DFT results

We ran r2SCAN meta-GGA on LaY2Cu3 [P4/mmm, No. 123] and found that its wavelength (dip in reflectance) is 490 nm and its reflectance (dip in reflectance) is 39 %.